Calculated properties

- LaO9Ta3 (Pnma), N_O center, site 8d at 0.03 0.03 0.16, in the growth that favours it most: r2SCAN with HSE06 band edges formation energy at the VBM for charge state +3 -2.82 eV, formation energy at the VBM for charge state +2 -1.89 eV, formation energy at the VBM for charge state 0 2.37 eV, formation energy at the VBM for charge state -1 3.77 eV
- AsS (Pbcn), N on S's site, site 8d at 0.11 0.39 0.54, in the growth that favours it most: r2SCAN+rVV10 with HSE06 band edges formation energy at the VBM for charge state 0 2.88 eV, formation energy at the VBM for charge state -1 2.94 eV
- AlAsSZn (R3m), v_As center, in the growth that favours it most: r2SCAN with HSE06 band edges (remark: further charges may be stable) formation energy at the VBM for charge state +3 1.57 eV, formation energy at the VBM for charge state +2 1.97 eV, formation energy at the VBM for charge state +1 2.07 eV, formation energy at the VBM for charge state 0 3.30 eV, formation energy at the VBM for charge state -1 4.51 eV, formation energy at the VBM for charge state -2 6.88 eV
- Ba3S7Sb2 (C2/c), Br_S center, site 8f at 0.25 0.1 0.63, in the growth that favours it most: r2SCAN+rVV10 with HSE06 band edges formation energy at the VBM for charge state +1 -0.21 eV, formation energy at the VBM for charge state -1 2.04 eV
- Cu3AsS4 (I-42m), interstitial As, in the growth that favours it most: r2SCAN with HSE06 band edges (remark: further charges may be stable) formation energy at the VBM for charge state +1 2.67 eV
- B3H12Y (Fm-3c), Y_i center, in equilibrium with the phases into which the crystal would decompose: r2SCAN with HSE06 band edges (remark: further charges may be stable) formation energy at the VBM for charge state +3 -6.82 eV, formation energy at the VBM for charge state +2 -4.26 eV, formation energy at the VBM for charge state 0 4.48 eV
- α-ZrP (Zr(HPO4)2·H2O), v_H center, site 4e at 0.31 0.72 0.83, in the growth that favours it most: r2SCAN+rVV10 with HSE06 band edges (remark: further charges may be stable; The perfect crystal gains by a distortion that a defect or a carrier set off in another calculation, so it is probably unstable at 0 K, and these numbers are for the undistorted form) formation energy at the VBM for charge state 0 1.01 eV, formation energy at the VBM for charge state -1 3.67 eV
- 15R-SiC (R3m), C vacancy, site 3a at 0 0 0.32, in the growth that favours it most: r2SCAN with HSE06 band edges formation energy at the VBM for charge state +2 0.72 eV, formation energy at the VBM for charge state +1 2.39 eV, formation energy at the VBM for charge state 0 4.29 eV, formation energy at the VBM for charge state -1 7.14 eV, formation energy at the VBM for charge state -2 10.08 eV
- O2Sr (C2/c), Cl_O center, in equilibrium with the phases into which the crystal would decompose: r2SCAN with HSE06 band edges formation energy at the VBM for charge state 0 2.22 eV, formation energy at the VBM for charge state -1 4.36 eV
- BaH2O4Sn2 (P21/m), v_O center, site 4f at 0.15 0.5 0.72, in equilibrium with the phases into which the crystal would decompose: r2SCAN+rVV10 with HSE06 band edges (remark: further charges may be stable) formation energy at the VBM for charge state +2 -0.27 eV, formation energy at the VBM for charge state +1 0.29 eV, formation energy at the VBM for charge state 0 1.43 eV
- As3In4P (P-43m), O_P center, in the growth that favours it most: r2SCAN+rVV10 with HSE06 band edges formation energy at the VBM for charge state +1 1.21 eV, formation energy at the VBM for charge state 0 1.86 eV
- pyrochlore Ge2O7Y2, H_i center, in the growth that favours it most: r2SCAN with HSE06 band edges formation energy at the VBM for charge state +1 -1.60 eV, formation energy at the VBM for charge state -1 6.68 eV
- Al4SnSe7 (Pc), Al on Sn's site, in the growth that favours it most: r2SCAN+rVV10 with HSE06 band edges formation energy at the VBM for charge state +1 -0.13 eV, formation energy at the VBM for charge state 0 1.62 eV, formation energy at the VBM for charge state -1 3.77 eV
- BiPSr2Zn (P21/m), Fe_Zn center, in the growth that favours it most: r2SCAN+rVV10 with HSE06 band edges formation energy at the VBM for charge state 0 0.94 eV, formation energy at the VBM for charge state -1 1.59 eV
- bixbyite In2O3 (Ia-3), Br on O's site, in the growth that favours it most: r2SCAN with HSE06 band edges (remark: further charges may be stable) formation energy at the VBM for charge state +1 0.12 eV, formation energy at the VBM for charge state 0 2.69 eV
- As5Co5Ta4 (I-4), N_As center, site 8g at 0.09 0.21 0.75, in the growth that favours it most: r2SCAN with HSE06 band edges formation energy at the VBM for charge state +3 3.08 eV, formation energy at the VBM for charge state +1 4.52 eV, formation energy at the VBM for charge state 0 5.29 eV, formation energy at the VBM for charge state -1 6.61 eV, formation energy at the VBM for charge state -2 7.86 eV, formation energy at the VBM for charge state -3 9.87 eV
- MgN2Zr (R-3m), v_Mg center, in the growth that favours it most: r2SCAN with HSE06 band edges (remark: further charges may be stable) formation energy at the VBM for charge state +4 2.60 eV, formation energy at the VBM for charge state +3 3.58 eV, formation energy at the VBM for charge state +2 4.49 eV, formation energy at the VBM for charge state -2 5.84 eV
- Ca2MgO3 (P-3m1), Eu_Ca center, in the growth that favours it most: r2SCAN with HSE06 band edges formation energy at the VBM for charge state +2 -3.19 eV, formation energy at the VBM for charge state +1 -2.68 eV, formation energy at the VBM for charge state -1 6.45 eV
- AgZnInTe3 (Cm), Zn on In's site, in the growth that favours it most: r2SCAN+rVV10 with HSE06 band edges formation energy at the VBM for charge state 0 0.43 eV, formation energy at the VBM for charge state -1 0.46 eV
- CdMg3Te4 (P-4m2), H_i center, in the growth that favours it most: r2SCAN+rVV10 with HSE06 band edges formation energy at the VBM for charge state +1 0.80 eV, formation energy at the VBM for charge state 0 2.77 eV, formation energy at the VBM for charge state -1 3.39 eV
- BaCu2O2 (I41/amd), v_O center, in the growth that favours it most: r2SCAN with HSE06 band edges (remark: further charges may be stable) formation energy at the VBM for charge state +1 1.42 eV, formation energy at the VBM for charge state 0 2.32 eV
- AgCaSbTe3 (P21/m), Li_Ca center, in the growth that favours it most: r2SCAN+rVV10 with HSE06 band edges formation energy at the VBM for charge state 0 0.40 eV, formation energy at the VBM for charge state -1 0.41 eV
- KO2Tl (R-3m), v_O center, in the growth that favours it most: r2SCAN with HSE06 band edges formation energy at the VBM for charge state +2 -2.36 eV
- Cs3PmPr2S6 (C2/m), F_S center, site 4i at 0.23 0 0.69, in the growth that favours it most: r2SCAN+rVV10 with HSE06 band edges formation energy at the VBM for charge state +1 -2.02 eV, formation energy at the VBM for charge state 0 0.94 eV